formula	space group	system	functional	remark	result
C12H9ClN2O4S	Cc	-	r²SCAN+rVV10	-	mean Bader basin volume (C) 10.5 Å³; mean Bader basin volume (H) 5.8 Å³; mean Bader basin volume (O) 17.2 Å³; mean Bader basin volume (N) 10.2 Å³; mean Bader basin volume (S) 5.6 Å³; mean Bader basin volume (Cl) 29.8 Å³
Cu2CdSnSeS3	Cm	holes	r²SCAN with spin–orbit coupling	The undoped crystal's own electrons and holes change the coefficient by 10 μV/K or more up to 10¹⁸ per cm³ at 300 K, up to 10¹⁹ at 600 K and up to 10²⁰ at 900 K, and the second set's often at heavier doping and lower temperature too. Those values, of which some even have their sign reversed, hang on the gap, and on giving electrons and holes the same relaxation time. r2SCAN usually makes a gap too narrow. HSE06 gives these bands a gap of 0.97 eV	highest power factor over relaxation time (300 K) 16 ×10¹⁰ W/(m K² s); highest power factor over relaxation time (600 K) 43 ×10¹⁰ W/(m K² s); highest power factor over relaxation time (900 K) 69 ×10¹⁰ W/(m K² s)
InS	Pnnm	-1% biaxial strain in the (100) plane	DFT (r2SCAN)	-	lowest optical phonon at the zone centre (negative if imaginary) 39.69 cm⁻¹; mean electronic relative permittivity 7.687; long-wavelength refractive index (mean over directions) 2.773
RaGdF5	C2/c	-	DFT (r2SCAN)	-	Curie Weiss temperature 0.066 K
orthorhombic NaTaO3	Pnma	-	DFT (r2SCAN)	-	electronic permittivity 4.75; refractive index 2.18; birefringence 0.015; reflectance below the gap 0.138; electronic polarisability 7.76 Å³ per formula unit; highest polar longitudinal frequency 843 cm-1
LiPd2Au9	P-3m1	-	PET-OMat-S (machine-learned potential)	-	lowest optical phonon at the zone centre (negative if imaginary) 47.98 cm⁻¹
Pb2SnTiO6	Fm-3m	+0.75% biaxial strain in the (001) plane	DFT (PBEsol)	-	volume 12.9 Å³ per atom
SrMgO2	P3121	-	TASK	-	calculated excess of the least direct gap over the band gap in TASK 0.13 eV